When ZnGa4Al15 (P4/mmm) is calculated with r2SCAN meta-GGA, the CIELAB lightness L* is 96, the a* is 0.00, the color parameter b* is -1 and the CIE 1976 a,b chroma is 1.

We ran r2SCAN meta-GGA on Zr3Pd2Pt (P2_1/m) and found that its CIELAB lightness L* is 77, its a* is 1, its color parameter b* is 8 and its CIE 1976 a,b chroma is 8.

We ran r2SCAN meta-GGA on Cu4Zn5Ga (C2/m) and found that its CIELAB lightness L* is 88, its a* is 0.00, its color parameter b* is 7 and its CIE 1976 a,b chroma is 7.

When Zr6CoRh2 (Amm2) is calculated with r2SCAN meta-GGA, the CIELAB lightness L* is 79, the a* is 1, the color parameter b* is 1 and the CIE 1976 a,b chroma is 2.